formula  space group  method  H adsorption energy (RPBE) [eV]  O adsorption energy (RPBE) [eV]  ΔE_H* − ΔE_O* (RPBE) [eV]
B2Gd3Ni7(0001) surface  P63/mmc, #194  RPBE  -0.79  -2.59  1.80